{"formula": "Ba2Sr2La2Cu6O13", "sg": "Fmm2, No. 42", "xc": "DFT (r2SCAN)", "nearest neighbours (Cu–O) [Å]": 1.79, "nearest neighbours (La–O) [Å]": 2.47, "nearest neighbours (Sr–O) [Å]": 2.62, "nearest neighbours (Ba–O) [Å]": 2.74}
{"formula": "largely disordered Y3Tl on amorphous HfSiO4", "xc": "r²SCAN with HSE06 band edges", "remark": "a learned potential made the glass; doubtful", "hole barrier [eV]": 5.119}
{"formula": "Li3Pd4Sb", "sg": "I4/mmm, No. 139", "xc": "DFT (r2SCAN)", "absorption of a small sphere in water (400 to 700 nm) [μm²/μm³]": 23, "absorption of a small sphere in water (700 to 1350 nm) [μm²/μm³]": 6.0}
{"formula": "Zr3TiTa4Si4", "sg": "Amm2, No. 38", "xc": "r²SCAN+SOC", "remark": "doubtful: the cell and its end members may not have kept one structure", "energy of mixing from ZrTaSi and TiTaSi in the I4/mmm structure [meV/atom]": 13.79}
{"formula": "VNbO4", "sg": "Cmm2, No. 35", "case": "up-up-down spin configuration", "xc": "LDA+U", "net moment [μB/atom]": 0.11}
{"formula": "Sr3Pt8Au", "sg": "R3m, No. 160", "xc": "DFT (r2SCAN)", "colour CIELAB (L*)": 80, "colour CIELAB (a*)": 1, "colour CIELAB (b*)": 5, "colour CIELAB (C*)": 5}
{"formula": "half-Heusler lithium zinc arsenide", "sg": "F-43m, No. 216", "xc": "DFT (r2SCAN)", "strongest Raman line [cm-1]": 333, "strongest Raman line percent of area": 85, "strongest Raman line efficiency [×10⁻⁹ per cm per sr]": 2400, "total Raman efficiency [×10⁻⁹ per cm per sr]": 2800, "mean electronic permittivity": 10.23}
{"formula": "ZrIrCuAl", "sg": "P-43m, No. 215", "xc": "SCAN", "reflectance at 589 nm [%]": 36.41, "refractive index at 589 nm": 3.162, "extinction coefficient at 589 nm": 1.602, "refractive index at 193 nm": 1.661, "extinction coefficient at 193 nm": 2.527}
{"formula": "Na5Mn2AlF12", "sg": "P21/c, No. 14", "xc": "r²SCAN+U, with HSE06's ε∞", "static permittivity": 9.4}
{"formula": "In4AsS3", "sg": "I4/mmm, No. 139", "xc": "DFT (r2SCAN)", "elastic constant (C11) [GPa]": 110, "elastic constant (C12) [GPa]": 48.3, "elastic constant (C13) [GPa]": 46.4, "elastic constant (C33) [GPa]": 118, "elastic constant (C44) [GPa]": 27.0, "elastic constant (C66) [GPa]": 27.2}
{"formula": "Pd6Cu5Ag", "sg": "Cmmm, No. 65", "xc": "DFT (r2SCAN)", "reflectance (450 nm) [%]": 53, "reflectance (550 nm) [%]": 59, "reflectance (633 nm) [%]": 64, "reflectance (650 nm) [%]": 64}
{"formula": "Tl6SI4", "sg": "P4/mnc, No. 128", "xc": "r²SCAN+rVV10, corrected for spin-orbit coupling", "calculated least direct gap [eV]": 1.51, "experiment": "band gap 2.1 eV"}
{"formula": "Ta5Re", "sg": "P4/mmm, No. 123", "xc": "hybrid DFT (HSE06)", "energy of formation [eV/atom]": -0.23}
{"formula": "Cu2CdSnSeTe3", "sg": "P1, No. 1", "xc": "DFT (r2SCAN)", "density [g/cm³]": 5.911, "mean distance to the nearest neighbour [Å]": 2.559, "lattice constant a [Å]": 7.463, "lattice constant b [Å]": 7.487, "lattice constant c [Å]": 8.708}
{"formula": "cuprite dicopper oxide", "case": "point defect Zn(Cu)", "xc": "hybrid DFT (HSE06)", "transition level above valence band (+1/0) [eV]": 1.38, "transition level below conduction band (+1/0) [eV]": 0.65, "transition level above valence band (0/-1) [eV]": 2.01, "transition level below conduction band (0/-1) [eV]": 0.02}
{"formula": "MnPtSbO6", "sg": "C2/c, No. 15", "case": "at 300 kelvin", "xc": "r²SCAN+U", "frequency below which heat is carried in 100 nm grains (50%) [cm-1]": 98, "frequency below which heat is carried in 100 nm grains (90%) [cm-1]": 242}
{"formula": "Sn2SeTe", "case": "two-dimensional (2D) nanosheet, in-plane εxx = εyy = -2.4%", "xc": "hybrid DFT (HSE06)", "calculated smallest direct gap [eV]": 0.649, "energy relative to the unstrained cell [meV/atom]": 10.92, "mean in-plane stress, positive in tension [N/m]": -3.162}
{"formula": "KCu2TaS4", "sg": "Ama2, No. 40", "xc": "hybrid DFT (HSE06)", "calculated least direct gap [eV]": 3.07, "calculated band gap with spin-orbit coupling [eV]": 3.02, "calculated least direct gap with spin-orbit coupling [eV]": 3.05}
{"formula": "BaRh2Ge2", "sg": "I4/mmm, No. 139", "case": "hole carriers", "xc": "r²SCAN + SOC", "remark": "The undoped crystal's own electrons and holes change the coefficient by 10 μV/K or more up to 10²¹ per cm³ at 300 K, up to 10²¹ at 600 K and up to 10²¹ at 900 K, and the second set's often at heavier doping and lower temperature too. Those values, of which some even have their sign reversed, hang on the overlap, and on giving electrons and holes the same relaxation time. HSE06 gives these bands no gap", "Seebeck coefficient at 600 K (doping 1e+18 per cm³) [μV/K]": -3, "Seebeck coefficient at 600 K (doping 1e+19 per cm³) [μV/K]": -3, "Seebeck coefficient at 600 K (doping 1e+20 per cm³) [μV/K]": -2, "Seebeck coefficient at 600 K (doping 1e+21 per cm³) [μV/K]": 2}
{"formula": "FeCoNi2 (10-10) surface", "sg": "P-3m1, No. 164", "case": "6.4 Å thick film", "xc": "HISS", "remark": "doubtful: it includes the strain energy of another functional's geometry", "surface energy [J/m2]": 0.94}
{"formula": "BaInGa2Sn", "sg": "Imm2, No. 44", "xc": "DFT (r2SCAN)", "elastic constant (C11) [GPa]": 59.3, "elastic constant (C12) [GPa]": 49.9, "elastic constant (C13) [GPa]": 29.0, "elastic constant (C22) [GPa]": 58.9, "elastic constant (C23) [GPa]": 27.5, "elastic constant (C33) [GPa]": 77.7}
{"formula": "LaScO3/LaSc0.25In0.75O3 on NdScO3(001)", "xc": "a dielectric-dependent hybrid + SOC", "remark": "this method failed a lab check: barrier for electrons", "electron barrier from the first layer into the second [eV]": -0.460}
{"formula": "Pt2In3", "sg": "P-3m1, No. 164", "case": "point defect Mo(In) (6-fold site), 1 of 18 replaced", "xc": "DFT (r2SCAN)", "substitution energy [eV]": 2.29}
{"formula": "Cu4Te5Se", "sg": "Pmmn", "case": "(100) surface", "xc": "DFT (r2SCAN)", "work function [eV]": 5.06}